Computed values

r²SCAN gives orthorhombic YPtZn in #63 a R at λ = 450 nm of 40 %, a R at λ = 550 nm of 53 %, a R at λ = 633 nm of 59 % and a R at λ = 650 nm of 59 %.

r²SCAN gives Y2GaAlC in P4/mmm a R at λ = 450 nm of 54 %, a R at λ = 550 nm of 56 %, a R at λ = 633 nm of 61 % and a R at λ = 650 nm of 61 %.

r²SCAN predicts that orthorhombic Ca5Au2Ga2 in #64 has a R at λ = 450 nm of 62 %, a R at λ = 550 nm of 61 %, a R at λ = 633 nm of 61 % and a R at λ = 650 nm of 61 %.

r2SCAN+rVV10 predicts that CaLa6Se8 in Fm-3m has a R at λ = 450 nm of 12 %, a R at λ = 550 nm of 14 %, a R at λ = 633 nm of 10 % and a R at λ = 650 nm of 9 %.

r²SCAN gives orthorhombic MgMoB4 in #71 a R at λ = 450 nm of 33 %, a R at λ = 550 nm of 44 %, a R at λ = 633 nm of 49 % and a R at λ = 650 nm of 50 %.

r²SCAN predicts that tetragonal ordered Hf0.5Ti0.5Rh in #123 has a R at λ = 450 nm of 46 %, a R at λ = 550 nm of 47 %, a R at λ = 633 nm of 49 % and a R at λ = 650 nm of 49 %.

r2SCAN+rVV10 gives monoclinic SrCa2LaTe4 in #10 a R at λ = 450 nm of 23 %, a R at λ = 550 nm of 17 %, a R at λ = 633 nm of 14 % and a R at λ = 650 nm of 13 %.

r²SCAN predicts that orthorhombic Pd2InBi in #57 has a R at λ = 450 nm of 58 %, a R at λ = 550 nm of 64 %, a R at λ = 633 nm of 68 % and a R at λ = 650 nm of 69 %.

r²SCAN gives tetragonal NbV2Sn in #123 a R at λ = 450 nm of 52 %, a R at λ = 550 nm of 58 %, a R at λ = 633 nm of 56 % and a R at λ = 650 nm of 56 %.

r²SCAN gives orthorhombic SrCuGa2 in #63 a R at λ = 450 nm of 49 %, a R at λ = 550 nm of 46 %, a R at λ = 633 nm of 48 % and a R at λ = 650 nm of 48 %.

r²SCAN predicts that cubic Zn16Al13 in #217 has a R at λ = 450 nm of 89 %, a R at λ = 550 nm of 89 %, a R at λ = 633 nm of 88 % and a R at λ = 650 nm of 88 %.

r²SCAN gives orthorhombic ScCo2B4 in #71 a R at λ = 450 nm of 48 %, a R at λ = 550 nm of 52 %, a R at λ = 633 nm of 51 % and a R at λ = 650 nm of 51 %.

r²SCAN gives orthorhombic Pd4Si in #65 a R at λ = 450 nm of 52 %, a R at λ = 550 nm of 52 %, a R at λ = 633 nm of 53 % and a R at λ = 650 nm of 54 %.

r2SCAN+rVV10 gives rhombohedral PdPtBi6 in #148 a R at λ = 450 nm of 69 %, a R at λ = 550 nm of 72 %, a R at λ = 633 nm of 76 % and a R at λ = 650 nm of 76 %.

r²SCAN gives hexagonal ScAl2 in #194 a R at λ = 450 nm of 54 %, a R at λ = 550 nm of 58 %, a R at λ = 633 nm of 59 % and a R at λ = 650 nm of 59 %.

r²SCAN predicts that monoclinic Ni8AlB2 in #12 has a R at λ = 450 nm of 53 %, a R at λ = 550 nm of 58 %, a R at λ = 633 nm of 62 % and a R at λ = 650 nm of 63 %.